r²SCAN+rVV10 predicts that Bi8S14Se12W7 (space group P3) has a total spin moment of 0.00 μB per formula unit.

r2SCAN gives Na2Pt (space group I4/mcm) a magnetic moment of 0.00 μB/formula unit.

PBEsol gives Cu2Pd5Pr (space group I4/mmm) (remark: 4f moments left out) a total magnetic moment of 0.00 μB per formula unit.

r2SCAN gives CsF6PuRb2 (space group P2_1/c) a magnetic moment of 5.0 μB/formula unit.

r2SCAN gives LaNi4Zn (space group P-6m2) a total spin moment of 0.00 μB/formula unit.

PBEsol gives CoGaNiTa (space group P4/nmm) (remark: another spin order may be lower) a net magnetic moment of 0.84 μB/formula unit.

N12 gives Co2HfSi4TiZr2 (space group C222) (remark: another spin order may be lower) a net magnetic moment of 1.74 μB per formula unit.

HSE06 predicts that weberite-type La3O7Ta has a total spin moment of 0.00 μB per formula unit.